{"compound": "ScMg2Al", "space_group": "Pmmm", "method": "r2SCAN, quasi-harmonic to first order, at constant pressure, with the electrons' part, if any", "heat capacity at constant pressure at 300 K (r2SCAN) [J/(mol K)]": 94.8}